DFT results

At the r2SCAN + SOC level, holes in IrGa2 [Cmcm] (remark: The undoped crystal's own electrons and holes change the coefficient by 10 μV/K or more up to 10²¹ per cm³ at 300 K, up to 10²¹ at 600 K and up to 10²¹ at 900 K, and the second set's often at heavier doping and lower temperature too. Those values hang on the overlap, and on giving electrons and holes the same relaxation time. HSE06 gives these bands no gap) shows a thermopower S with 1e+18 carriers/cm³ at 600 K of 2 μV K⁻¹, a thermopower S with 1e+19 carriers/cm³ at 600 K of 2 μV K⁻¹, a thermopower S with 1e+20 carriers/cm³ at 600 K of 2 μV K⁻¹ and a thermopower S with 1e+21 carriers/cm³ at 600 K of 0 μV K⁻¹.
At the r2SCAN + SOC level, p-type conduction in Cu6TaNbS8 [P-4m2, no. 115] shows a thermopower S with 1e+18 carriers/cm³ at 600 K of 693 μV K⁻¹, a thermopower S with 1e+19 carriers/cm³ at 600 K of 495 μV K⁻¹, a thermopower S with 1e+20 carriers/cm³ at 600 K of 302 μV K⁻¹ and a thermopower S with 1e+21 carriers/cm³ at 600 K of 129 μV K⁻¹.
At the r2SCAN + SOC level, p-type conduction in Na6Ge2S7 [C2/c, no. 15] (remark: The holes are so heavy that they may hop rather than move in bands, which the calculation assumes) shows a thermopower S with 1e+18 carriers/cm³ at 600 K of 779 μV K⁻¹, a thermopower S with 1e+19 carriers/cm³ at 600 K of 580 μV K⁻¹, a thermopower S with 1e+20 carriers/cm³ at 600 K of 382 μV K⁻¹ and a thermopower S with 1e+21 carriers/cm³ at 600 K of 188 μV K⁻¹.
According to HSE06 + SOC, p-type conduction in olivine-type Mg2GeS4 has a thermopower S with 1e+18 carriers/cm³ at 600 K of 723 μV K⁻¹, a thermopower S with 1e+19 carriers/cm³ at 600 K of 525 μV K⁻¹, a thermopower S with 1e+20 carriers/cm³ at 600 K of 330 μV K⁻¹ and a thermopower S with 1e+21 carriers/cm³ at 600 K of 152 μV K⁻¹.
At the HSE06 + SOC level, p-type conduction in LaIr4B4 [P42/n, no. 86] shows a thermopower S with 1e+18 carriers/cm³ at 600 K of 8 μV K⁻¹, a thermopower S with 1e+19 carriers/cm³ at 600 K of 8 μV K⁻¹, a thermopower S with 1e+20 carriers/cm³ at 600 K of 7 μV K⁻¹ and a thermopower S with 1e+21 carriers/cm³ at 600 K of 5 μV K⁻¹.
At the r2SCAN + SOC level, electrons as charge carriers in KSb2 [C2/m, no. 12] (remark: The undoped crystal's own electrons and holes change the coefficient by 10 μV/K or more up to 10¹⁸ per cm³ at 600 K and up to 10¹⁹ at 900 K, and the second set's often at heavier doping and lower temperature too. Those values hang on the gap, and on giving electrons and holes the same relaxation time. r2SCAN usually makes a gap too narrow. HSE06 gives these bands a gap of 0.64 eV) shows a thermopower S with 1e+18 carriers/cm³ at 600 K of -323 μV K⁻¹, a thermopower S with 1e+19 carriers/cm³ at 600 K of -264 μV K⁻¹, a thermopower S with 1e+20 carriers/cm³ at 600 K of -136 μV K⁻¹ and a thermopower S with 1e+21 carriers/cm³ at 600 K of -61 μV K⁻¹.
At the HSE06 + SOC level, p-type conduction in BiSbTe3 [P21/m, no. 11] shows a thermopower S with 1e+18 carriers/cm³ at 600 K of -20 μV K⁻¹, a thermopower S with 1e+19 carriers/cm³ at 600 K of 256 μV K⁻¹, a thermopower S with 1e+20 carriers/cm³ at 600 K of 277 μV K⁻¹ and a thermopower S with 1e+21 carriers/cm³ at 600 K of 93 μV K⁻¹.
At the HSE06 + SOC level, p-type conduction in Tl2P2S6 [Immm, no. 71] shows a thermopower S with 1e+18 carriers/cm³ at 600 K of 752 μV K⁻¹, a thermopower S with 1e+19 carriers/cm³ at 600 K of 554 μV K⁻¹, a thermopower S with 1e+20 carriers/cm³ at 600 K of 355 μV K⁻¹ and a thermopower S with 1e+21 carriers/cm³ at 600 K of 154 μV K⁻¹.
At the HSE06 + SOC level, p-type conduction in PdPt3Se8 [R-3m, no. 166] shows a thermopower S with 1e+18 carriers/cm³ at 600 K of -68 μV K⁻¹, a thermopower S with 1e+19 carriers/cm³ at 600 K of -45 μV K⁻¹, a thermopower S with 1e+20 carriers/cm³ at 600 K of 126 μV K⁻¹ and a thermopower S with 1e+21 carriers/cm³ at 600 K of 64 μV K⁻¹.
At the HSE06 + SOC level, electrons as charge carriers in BeSiAsP [Cc, no. 9] shows a thermopower S with 1e+18 carriers/cm³ at 600 K of -582 μV K⁻¹, a thermopower S with 1e+19 carriers/cm³ at 600 K of -384 μV K⁻¹, a thermopower S with 1e+20 carriers/cm³ at 600 K of -196 μV K⁻¹ and a thermopower S with 1e+21 carriers/cm³ at 600 K of -67 μV K⁻¹.
According to r2SCAN + SOC, electrons in MgB4 [Pnma] (remark: The undoped crystal's own electrons and holes change the coefficient by 10 μV/K or more up to 10¹⁹ per cm³ at 600 K and up to 10¹⁹ at 900 K, and the second set's often at heavier doping and lower temperature too. Those values, of which some even have their sign reversed, hang on the gap, and on giving electrons and holes the same relaxation time. r2SCAN usually makes a gap too narrow. HSE06 gives these bands a gap of 0.67 eV) has a thermopower S with 1e+18 carriers/cm³ at 600 K of -229 μV K⁻¹, a thermopower S with 1e+19 carriers/cm³ at 600 K of -439 μV K⁻¹, a thermopower S with 1e+20 carriers/cm³ at 600 K of -256 μV K⁻¹ and a thermopower S with 1e+21 carriers/cm³ at 600 K of -87 μV K⁻¹.
According to r2SCAN + SOC, p-type conduction in BiSiSe3 [R-3, no. 148] (remark: The undoped crystal's own electrons and holes change the coefficient by 10 μV/K or more up to 10¹⁸ per cm³ at 600 K and up to 10¹⁹ at 900 K, and the second set's often at heavier doping and lower temperature too. Those values hang on the gap, and on giving electrons and holes the same relaxation time. r2SCAN usually makes a gap too narrow. HSE06 gives these bands a gap of 0.72 eV) has a thermopower S with 1e+18 carriers/cm³ at 600 K of 487 μV K⁻¹, a thermopower S with 1e+19 carriers/cm³ at 600 K of 320 μV K⁻¹, a thermopower S with 1e+20 carriers/cm³ at 600 K of 152 μV K⁻¹ and a thermopower S with 1e+21 carriers/cm³ at 600 K of 57 μV K⁻¹.
At the HSE06 + SOC level, p-type conduction in α-Na2MgPb shows a thermopower S with 1e+18 carriers/cm³ at 600 K of -5 μV K⁻¹, a thermopower S with 1e+19 carriers/cm³ at 600 K of -3 μV K⁻¹, a thermopower S with 1e+20 carriers/cm³ at 600 K of 17 μV K⁻¹ and a thermopower S with 1e+21 carriers/cm³ at 600 K of 39 μV K⁻¹.
According to HSE06 + SOC, electrons as charge carriers in LT-Mg2NiH4 has a thermopower S with 1e+18 carriers/cm³ at 600 K of -644 μV K⁻¹, a thermopower S with 1e+19 carriers/cm³ at 600 K of -446 μV K⁻¹, a thermopower S with 1e+20 carriers/cm³ at 600 K of -252 μV K⁻¹ and a thermopower S with 1e+21 carriers/cm³ at 600 K of -98 μV K⁻¹.
At the HSE06 + SOC level, electrons in 6H-CdI2 [P-3m1] shows a thermopower S with 1e+18 carriers/cm³ at 600 K of -603 μV K⁻¹, a thermopower S with 1e+19 carriers/cm³ at 600 K of -406 μV K⁻¹, a thermopower S with 1e+20 carriers/cm³ at 600 K of -213 μV K⁻¹ and a thermopower S with 1e+21 carriers/cm³ at 600 K of -70 μV K⁻¹.
According to HSE06 + SOC, holes in Ba2BiSbS5 [Cmc21] has a thermopower S with 1e+18 carriers/cm³ at 600 K of 42 μV K⁻¹, a thermopower S with 1e+19 carriers/cm³ at 600 K of 187 μV K⁻¹, a thermopower S with 1e+20 carriers/cm³ at 600 K of 186 μV K⁻¹ and a thermopower S with 1e+21 carriers/cm³ at 600 K of 18 μV K⁻¹.
At the HSE06 + SOC level, electrons in K2Au2SnS4 [P-1] shows a thermopower S with 1e+18 carriers/cm³ at 600 K of -492 μV K⁻¹, a thermopower S with 1e+19 carriers/cm³ at 600 K of -297 μV K⁻¹, a thermopower S with 1e+20 carriers/cm³ at 600 K of -127 μV K⁻¹ and a thermopower S with 1e+21 carriers/cm³ at 600 K of -64 μV K⁻¹.
According to r2SCAN + SOC, holes in Li4Ca3Si2N6 [C2/m] has a thermopower S with 1e+18 carriers/cm³ at 600 K of 674 μV K⁻¹, a thermopower S with 1e+19 carriers/cm³ at 600 K of 475 μV K⁻¹, a thermopower S with 1e+20 carriers/cm³ at 600 K of 279 μV K⁻¹ and a thermopower S with 1e+21 carriers/cm³ at 600 K of 100 μV K⁻¹.
According to r2SCAN + SOC, electrons as charge carriers in BaZrV2O8 [P-3m1, no. 164] has a thermopower S with 1e+18 carriers/cm³ at 600 K of -690 μV K⁻¹, a thermopower S with 1e+19 carriers/cm³ at 600 K of -493 μV K⁻¹, a thermopower S with 1e+20 carriers/cm³ at 600 K of -298 μV K⁻¹ and a thermopower S with 1e+21 carriers/cm³ at 600 K of -126 μV K⁻¹.
At the r2SCAN + SOC level, electrons in SrIr2Ge2 [I4/mmm] (remark: The undoped crystal's own electrons and holes change the coefficient by 10 μV/K or more up to 10²¹ per cm³ at 300 K, up to 10²¹ at 600 K and up to 10²¹ at 900 K, and the second set's often at heavier doping and lower temperature too. Those values hang on the overlap, and on giving electrons and holes the same relaxation time. HSE06 gives these bands no gap) shows a thermopower S with 1e+18 carriers/cm³ at 600 K of -1 μV K⁻¹, a thermopower S with 1e+19 carriers/cm³ at 600 K of -1 μV K⁻¹, a thermopower S with 1e+20 carriers/cm³ at 600 K of -1 μV K⁻¹ and a thermopower S with 1e+21 carriers/cm³ at 600 K of -1 μV K⁻¹.
At the HSE06 + SOC level, p-type conduction in CdSiAsP [Cc, no. 9] shows a thermopower S with 1e+18 carriers/cm³ at 600 K of 550 μV K⁻¹, a thermopower S with 1e+19 carriers/cm³ at 600 K of 360 μV K⁻¹, a thermopower S with 1e+20 carriers/cm³ at 600 K of 212 μV K⁻¹ and a thermopower S with 1e+21 carriers/cm³ at 600 K of 115 μV K⁻¹.
According to HSE06 + SOC, electrons as charge carriers in LaYO3 [P21/m, no. 11] has a thermopower S with 1e+18 carriers/cm³ at 600 K of -525 μV K⁻¹, a thermopower S with 1e+19 carriers/cm³ at 600 K of -329 μV K⁻¹, a thermopower S with 1e+20 carriers/cm³ at 600 K of -148 μV K⁻¹ and a thermopower S with 1e+21 carriers/cm³ at 600 K of -38 μV K⁻¹.
At the r2SCAN + SOC level, electrons as charge carriers in GaAlP2S8 [P222, no. 16] shows a thermopower S with 1e+18 carriers/cm³ at 600 K of -764 μV K⁻¹, a thermopower S with 1e+19 carriers/cm³ at 600 K of -566 μV K⁻¹, a thermopower S with 1e+20 carriers/cm³ at 600 K of -368 μV K⁻¹ and a thermopower S with 1e+21 carriers/cm³ at 600 K of -173 μV K⁻¹.
At the HSE06 + SOC level, p-type conduction in InAlN2 [Pmc21, no. 26] shows a thermopower S with 1e+18 carriers/cm³ at 600 K of 658 μV K⁻¹, a thermopower S with 1e+19 carriers/cm³ at 600 K of 460 μV K⁻¹, a thermopower S with 1e+20 carriers/cm³ at 600 K of 267 μV K⁻¹ and a thermopower S with 1e+21 carriers/cm³ at 600 K of 116 μV K⁻¹.